[PET-OMat-S (machine-learned potential)] La2Sc (space group No. 139): cell volume per atom = 33.0 Å3/atom
[HSE06] Cu2KP2Y (space group No. 164): calculated electronic band gap = 0.00 eV
[r2SCAN, against HSE06's band edges] ordered Mg0.5Cd0.5GeP2 (space group No. 82), Cr_Ge center: donor level below the CBM = 2.04 eV, acceptor level above the VBM = 1.28 eV, deepest defect level measured from the nearest band edge = 0.90 eV
[vdW-DF-cx] In4AlBP2Bi4 (space group C222), 2 + 2 superlattice: density of states within about 0.4 eV of the Fermi energy = 0.121 states/eV per atom
[r2SCAN+rVV10] MnGeSe3 (space group R-3): first-neighbor distance r(Ge–Se) = 2.36 Å, first-neighbor distance r(Mn–Se) = 2.63 Å
[r2SCAN+rVV10] pentahydroborite (CaB2O(OH)6·2H2O), (011) facet, terminated by H over H, from the bulk band edges: surface EA = 0.60 eV
[r2SCAN] AgBa2Cl2O2 (space group No. 139): Im ε_inter at ħω = 0.5 eV = 0.00, Im ε_inter at ħω = 0.75 eV = 0.00, Im ε_inter at ħω = 1 eV = 0.00, Im ε_inter at ħω = 1.25 eV = 0.04, Im ε_inter at ħω = 1.5 eV = 0.30, Im ε_inter at ħω = 2 eV = 1.1
[r2SCAN] MoNiP8 (10-10) surface (space group No. 163), terminated by 2 P over 2 P and 2 Ni: electron work function = 5.21 eV